Simulation summary

Formula & Space group & System & Functional & Remark & Result \\
\hline
Cs$_2$PtBr$_2$F$_4$ & I4/mmm, #139 & - & r2SCAN+rVV10 shifted to the HSE06 gap & - & theoretical onset above band gap 0.94 eV; onset of direct absorption at 10 per μm 3.65 eV; direct absorption at 589 nm 0.00 per μm; efficiency of an ideal solar cell 0.5 μm thick by direct absorption 1.8 % \\
Zn$_{0.68}$In$_{0.24}$W$_{0.08}$O$_{1.28}$ glass & - & - & r2SCAN with HSE06's shift & a learned potential made the glass & refractive index at 633 nm 2.094 \\
WMoVSe6 & Cm & sheet, 1 layer & rVV10 & - & cleavage energy 0.5 J/m2 \\
Ti$_4$Ni$_2$C & Fd$\bar{3}$m, #227 & - & r²SCAN & - & bulk modulus 184 GPa \\
Li$_2$(OH)Cl & Pnma, #62 & - & r²SCAN & - & gap slope with pressure 88.7 meV/GPa; theoretical gap slope with log volume -2.09 eV; theoretical least direct gap slope with log volume -2.23 eV; hydrostatic bulk modulus 23.6 GPa \\
AuGeP & C2, #5 & mobile electrons & HSE06+SOC & - & Seebeck coefficient at 900 K (doping 1e+18 per cm³) -85 μV/K; Seebeck coefficient at 900 K (doping 1e+19 per cm³) -367 μV/K; Seebeck coefficient at 900 K (doping 1e+20 per cm³) -233 μV/K; Seebeck coefficient at 900 K (doping 1e+21 per cm³) -118 μV/K \\
NiRh$_3$Pt$_4$ & C2/m, #12 & - & r²SCAN & - & nearest neighbours (Ni–Pt) 2.66 Å; nearest neighbours (Rh–Pt) 2.68 Å; nearest neighbours (Rh–Rh) 2.72 Å \\
K$_2$BaCdBr$_6$ & R3, #146 & - & r2SCAN+rVV10 & - & volume 36 Å³/atom \\
MgZr$_2$Al$_3$ & R$\bar{3}$m, #166 & - & r²SCAN & - & electrons per atom (filled shells, Zr 4d) 3.2; band centre from the Fermi level (filled shells, Zr 4d) -1.37 eV; electrons per atom (filled shells, Al 3p) 2.5; band centre from the Fermi level (filled shells, Al 3p) -3.01 eV \\
CdCN$_2$ & R$\bar{3}$m, #166 & - & GGA-PBEsol & - & lowest optical phonon at the zone centre (negative if imaginary) 192.9 cm⁻¹; mean electronic relative permittivity 4.564; long-wavelength refractive index (mean over directions) 2.136; birefringence (extraordinary less ordinary index) 0.735 \\
Y2InAl & Amm2 & - & HSE & doubtful & mean Fermi velocity 3.132 10⁵ m/s \\
Sc$_2$Fe$_3$Ir & P6$_3$/mmc, #194 & - & r²SCAN & - & bulk modulus 128 GPa \\
Na3La9O3(BO3)8 & P-62m & - & r²SCAN & - & bulk over shear modulus 2.17; longitudinal sound speed 6.11 km/s; transverse sound speed 3.26 km/s; mean sound speed 3.65 km/s; Debye temperature 465 K; minimum lattice thermal conductivity 1.3 W/(m K) \\
LiMg4Ru2H13 & P63/mmc & - & HSE & - & electronic permittivity 4.20; refractive index 2.05; birefringence 0.109; reflectance below the gap 0.118; electronic polarisability 21.3 Å³ per formula unit \\
tetragonal Th$_2$N$_2$Te (103)/monoclinic HfSe$_3$ (10$\bar{1}$) stack & - & - & r2SCAN+rVV10 with HSE06 band edges & - & valence offset (film less substrate) -0.36 eV; conduction offset (film less substrate) 0.86 eV \\
Ge$_2$As$_2$S$_6$ClF & P$\bar{1}$, #2 & - & DD-RSH-CAM & - & theoretical band gap by DD-RSH-CAM 3.51 eV \\